Calculated properties

Formula  Space group  Method  Result  expt.
ilmenite-type zinc metasilicate  -  r2SCAN  formation energy from the elements -2.38 eV/atom  ZnSiO3 (orthorhombic, Pbca): formation enthalpy = -1232 kJ/mol
CaYBiSe4  P2/m, #10  r2SCAN+rVV10  root-mean-square displacement of Ca along one axis at 0 K 0.053 Å; root-mean-square displacement of Y along one axis at 0 K 0.041 Å; root-mean-square displacement of Bi along one axis at 0 K 0.036 Å; root-mean-square displacement of Se along one axis at 0 K 0.044 Å  -